DFT results

compound & space group & system & method & remark & heat of solution from its element [eV] \\
\hline
hexagonal WC & P-6m2 & dilute Sc solute on W's site & r²SCAN & with a chemical potential of -0.35 eV for the replaced atom & 1.42 \\